Computed values

Task: estimate the the study of adsorption in HSE06+D4 (starting from r2SCAN's structures) result for the (001) surface of Sc-Rh-In compound Sc₂RhIn (space group P4/mmm).
Answer: HSE06+D4 adsorption energy of oxygen -2.91 eV